PBEsol, quasi-harmonic to first order, at constant pressure run on orthorhombic rubidium hydroxide (RbOH) (space group Cmc21, No. 36) finished: heat capacity at constant pressure at 300 K by PBEsol = 56.7 J/(mol K)
PBEsol, quasi-harmonic to first order, at constant pressure, with the electrons' part, if any run on cubic Ru4ThSb12 (space group Im-3, No. 204) finished: heat capacity at constant pressure at 300 K by PBEsol = 410 J/(mol K)
PBEsol, quasi-harmonic to first order, at constant pressure run on CeAlSi2 (space group P-3m1) finished: heat capacity at constant pressure at 300 K by PBEsol = 93.6 J/(mol K)
PBEsol, quasi-harmonic to first order, at constant pressure run on tetragonal CrTa2B2 (space group P4/mbm, No. 127) finished: heat capacity at constant pressure at 300 K by PBEsol = 97.0 J/(mol K)
PBEsol, quasi-harmonic to first order, at constant pressure, with the electrons' part, if any run on Th2CO (space group R-3m) finished: heat capacity at constant pressure at 300 K by PBEsol = 91.2 J/(mol K)
PBEsol, quasi-harmonic to first order, at constant pressure run on hexagonal thorium diboride (ThB2) (space group P6/mmm, No. 191) finished: heat capacity at constant pressure at 300 K by PBEsol = 57.0 J/(mol K)
PBEsol, quasi-harmonic to first order, at constant pressure run on orthorhombic RuLaGeSi (space group Cmcm, No. 63) finished: heat capacity at constant pressure at 300 K by PBEsol = 93.6 J/(mol K)
PBEsol, quasi-harmonic to first order, at constant pressure, with the electrons' part, if any run on rhombohedral Cu3Ge4As7 (space group R3, No. 146) finished: heat capacity at constant pressure at 300 K by PBEsol = 332 J/(mol K)
PBEsol, quasi-harmonic to first order, at constant pressure, with the electrons' part, if any run on Cu2P (space group Fm-3m) finished: heat capacity at constant pressure at 300 K by PBEsol = 72.0 J/(mol K)
PBEsol, quasi-harmonic to first order, at constant pressure run on Rb2Lu3AuO6 (space group R-3m) finished: heat capacity at constant pressure at 300 K by PBEsol = 262 J/(mol K)
PBEsol, quasi-harmonic to first order, at constant pressure run on cubic niobium monoxide (NbO) (space group Pm-3m, No. 221) finished: heat capacity at constant pressure at 300 K by PBEsol = 40.6 J/(mol K); vs expt.: heat capacity = 9.86 cal/(mol K) (298 K)
PBEsol, quasi-harmonic to first order, at constant pressure, with the electrons' part, if any run on hexagonal In3AuYb3Ge2 (space group P-62m, No. 189) finished: heat capacity at constant pressure at 300 K by PBEsol = 230.4 J/(mol K)
PBEsol, quasi-harmonic to first order, at constant pressure run on cubic Bi6NdBa (space group Fm-3m, No. 225) finished: heat capacity at constant pressure at 300 K by PBEsol = 212.0 J/(mol K)
PBEsol, quasi-harmonic to first order, at constant pressure run on rhombohedral InCdRhLi2 (space group R-3m, No. 166) finished: heat capacity at constant pressure at 300 K by PBEsol = 118.5 J/(mol K)
PBEsol, quasi-harmonic to first order, at constant pressure, with the electrons' part, if any run on tetragonal Rh4FeSc2SiB2 (space group P4/mbm, No. 127) finished: heat capacity at constant pressure at 300 K by PBEsol = 217 J/(mol K)
PBEsol, quasi-harmonic to first order, at constant pressure run on monoclinic In4Pd4Li3 (space group Pm, No. 6) finished: heat capacity at constant pressure at 300 K by PBEsol = 265 J/(mol K)
PBEsol, quasi-harmonic to first order, at constant pressure, with the electrons' part, if any run on tetragonal Rh4CeB4 (space group P42/nmc, No. 137) finished: heat capacity at constant pressure at 300 K by PBEsol = 191.7 J/(mol K)
PBEsol, quasi-harmonic to first order, at constant pressure run on rhombohedral LaLiI2 (space group R-3m, No. 166) finished: heat capacity at constant pressure at 300 K by PBEsol = 102.4 J/(mol K)
PBEsol, quasi-harmonic to first order, at constant pressure run on cubic ZrPa3S4 (space group Pm-3m, No. 221) finished: heat capacity at constant pressure at 300 K by PBEsol = 188.8 J/(mol K)
PBEsol, quasi-harmonic to first order, at constant pressure run on CaScTcH6 (space group F-43m) finished: heat capacity at constant pressure at 300 K by PBEsol = 126.9 J/(mol K)
PBEsol, quasi-harmonic to first order, at constant pressure, with the electrons' part, if any run on hexagonal Zr5Sb3As (space group P63/mcm, No. 193) finished: heat capacity at constant pressure at 300 K by PBEsol = 221.4 J/(mol K)
PBEsol, quasi-harmonic to first order, at constant pressure run on full-Heusler Fe2NbAl (space group Fm-3m) finished: heat capacity at constant pressure at 300 K by PBEsol = 89.2 J/(mol K)
PBEsol, quasi-harmonic to first order, at constant pressure, with the electrons' part, if any run on cubic MgLa3O (space group Pm-3m, No. 221) finished: heat capacity at constant pressure at 300 K by PBEsol = 121.5 J/(mol K)
PBEsol, quasi-harmonic to first order, at constant pressure, with the electrons' part, if any run on Yb2Pd3Ge5 (space group Ibam) finished: heat capacity at constant pressure at 300 K by PBEsol = 249 J/(mol K)